crystal; space group; functional; remark; result
Ce2CdSnO6; R3; PBEsol; -; "cell volume (hexagonal axes) 447.4 Å³; number of atoms in the cell 30"
cubic RbKSe; No. 216; r2SCAN; -; cell volume (12 atoms) 489.2 Å³
tetragonal SnGe4Si; No. 86; r²SCAN+rVV10; -; "cell volume 293.9 Å³; number of formula units Z 2"
GdInSe2; R-3m; PBEsol; -; cell volume (hexagonal axes, Z = 3) 331.8 Å³
rhombohedral PbMnO3; No. 160; r²SCAN+U; -; "cell volume (hexagonal axes, Z = 12) 745.8 Å³; volume per atom 12.43 Å³"
trigonal ZrTiS4; No. 164; PET-OMAD-S+D3(BJ) (machine-learned potential); -; "cell volume 111.8 Å³; number of atoms in the cell 6; volume per atom 18.63 Å³"
orthorhombic GeSi2O6; No. 43; r2SCAN; -; "cell volume (Z = 8) 1089 Å³; volume per atom 15.12 Å³"
HgIn2Te4; I-42m; rVV10; -; cell volume (Z = 2) 512.7 Å³
C15H13F2NO4; P-1; r²SCAN+rVV10; -; cell volume (70 atoms) 635.6 Å³
monoclinic Pb2FeSbO6; No. 12; r2SCAN; -; cell volume (Z = 2) 254.4 Å³
IrSiGe; Pmn21; HSE12s; -; cell volume (Z = 2) 96.30 Å³
monoclinic Y4In2O; No. 11; MACE-MPA-0 (machine-learned potential); -; "cell volume (Z = 2) 370.7 Å³; volume per atom 26.48 Å³"
hexagonal GaN; No. 187; GFN1-xTB (tight binding); -; "cell volume 23.42 Å³; number of formula units Z 1"
orthorhombic Y(OH)Se·H2O; No. 28; r²SCAN+rVV10; -; cell volume (Z = 2) 163.5 Å³
orthorhombic Tl2Ag2GeS4; No. 21; r2SCAN; -; cell volume (18 atoms) 494.6 Å³
rhombohedral Pb2ScNbO6; No. 146; r²SCAN+rVV10; -; "cell volume (hexagonal axes) 403.5 Å³; number of atoms in the cell 30"
orthorhombic Au3AgBi2In2; No. 47; PET-MAD-S 1.6 (machine-learned potential); doubtful: it relaxed to a cell whose proportions differ from the given one's by over 8%; "cell volume 180.8 Å³; number of formula units Z 1"
Li3GaO3; P-31m; r2SCAN; -; "cell volume 121.9 Å³; number of formula units Z 2"
monoclinic Sr2Ni2SnSi3; No. 8; PBEsol; -; "cell volume (32 atoms) 615.0 Å³; volume per atom 19.22 Å³"
monoclinic Cu5RuO4; No. 12; r2SCAN; -; cell volume (Z = 16) 1856 Å³
orthorhombic Si4C; No. 74; LDA; -; cell volume (Z = 4) 323.6 Å³
orthorhombic Pt2InBi; No. 31; rev-vdW-DF2; -; cell volume (Z = 2) 168.4 Å³
rhombohedral PdAu; No. 166; PBEsol; -; "cell volume (hexagonal axes) 94.43 Å³; number of atoms in the cell 6; volume per atom 15.74 Å³"
Cs2NaRhCl4; P4/mmm; HSEsol; -; cell volume (Z = 1) 241.8 Å³
orthorhombic VF4; No. 55; r²SCAN+U+rVV10; -; "cell volume 121.3 Å³; number of atoms in the cell 10; volume per atom 12.13 Å³"
orthorhombic Ti2In; No. 63; MS-PBEl; -; cell volume (Z = 4) 221.6 Å³
monoclinic AcInS2; No. 11; r2SCAN; -; "cell volume (8 atoms) 210.1 Å³; volume per atom 26.26 Å³"
Ba3InO; Pm-3m; SevenNet-0 (machine-learned potential); -; "cell volume 170.4 Å³; number of atoms in the cell 5"
rhombohedral SrZrO3; No. 160; CHGNet 0.3.0 (machine-learned potential); -; "cell volume (hexagonal axes) 223.5 Å³; number of atoms in the cell 15; volume per atom 14.90 Å³"
tetragonal ZrSn2Se6; No. 139; r²SCAN+rVV10; -; cell volume (Z = 2) 450.2 Å³
trigonal Pb2CoSe2Te; No. 156; MACE-MPA-0 (machine-learned potential); -; cell volume (6 atoms) 151.1 Å³
B2 TiCo; No. 221; PBE; -; cell volume (2 atoms) 26.49 Å³